Hg8 S7 Se1 (#156) by PET-OMat-S (machine-learned potential) -> unit cell volume (16 atoms) 439.2 Å³
Ni2 Ru1 Zr3 (#123) by r²SCAN -> conventional cell volume (Z = 1) 100.1 Å³
S3 Se4 Ta4 Te1 (#160) by r2SCAN+D4 -> cell volume V (hexagonal axes) 818.6 Å³, number of formula units Z 3
Al1 As3 Ga7 N5 (#156) by HSEsol -> cell volume V (16 atoms) 235.0 Å³
zinc selenide (ZnSe) by PET-OMAD-S (machine-learned potential) -> cell volume (8 atoms) 179.0 Å³
Al2 Cu1 Mg1 (#63) by GGA-PBEsol -> cell volume (16 atoms) 259.1 Å³
C1 Hf2 N2 Nb1 (#156) by PET-OMAD-S (machine-learned potential) -> volume of the unit cell 68.11 Å³, number of atoms in the cell 6, volume per atom 11.35 Å³
As2 C1 Nb1 Ti2 (#156) by GGA-PBEsol -> conventional cell volume (6 atoms) 87.66 Å³
Cd1 Cu1 O4 Pd1 (#74) by r²SCAN -> unit cell volume (Z = 4) 337.4 Å³
Co1 Mo1 Rh2 (#38) by r²SCAN -> volume of the unit cell 214.0 Å³, number of formula units Z 4
B6 Co21 Zr2 (#225) by r²SCAN -> unit-cell volume (116 atoms) 1172 Å³
Ba3 Bi3 K2 (#193) by r2SCAN+rVV10 -> cell volume 695.4 Å³, number of atoms in the cell 16